Calculated properties

Ni₄La₂LiGe₃ (space group P4mm) was studied in DFT (r2SCAN) (remark: the magnetic order is undecided), where its magnetic moment equals 0.81 μB/formula unit. Ni₇MnO₈ (space group Fm3̄m) was studied in PBE+U, where its magnetic moment equals 3.01 μB/formula unit. Within DFT (PBEsol), CoTa (space group Pm3̄m) (remark: not the ground state) is found to have a magnetic moment of 1.58 μB/formula unit. Cs2S (space group Fm-3m) was studied in DFT (PBE), where its magnetic moment equals 0.00 μB/formula unit. Within DFT (r2SCAN), Ni₂MgY₂ (space group P4/mbm) is found to have a magnetic moment of 0.00 μB/formula unit. Within DFT (r2SCAN), Ir₆Sr₄O₁₉ (space group I23) is found to have a magnetic moment of 0.00 μB/formula unit. Within r2SCAN+rVV10, Zn₄TeSe₃ (space group P3m1) is found to have a magnetic moment of 0.00 μB/formula unit. In₂MgSe₄ (space group I4̄) was studied in DFT (r2SCAN), where its magnetic moment equals 0.00 μB/formula unit. Sn₅Ca₂Sb (space group P4/mmm) was studied in DFT (r2SCAN), where its magnetic moment equals 0.00 μB/formula unit. Sn₂ZnHgSb₄ (space group I4̄) was studied in r2SCAN+rVV10, where its magnetic moment equals 0.00 μB/formula unit. MnK₃B₂O₆ (space group Pnnm) was studied in PBE+U (remark: another spin order may be lower), where its magnetic moment equals 4.00 μB/formula unit. Ca4(CN2)N2 (space group Pnma) was studied in r2SCAN+rVV10, where its magnetic moment equals 0.00 μB/formula unit.